DFT results

We ran DFT-r2SCAN on the sodium lithium thallium iodide Na2LiTlI4 (space group Cmmm, #65) and found that its mean distance from Li to its 6 nearest neighbours is 3.071 Å.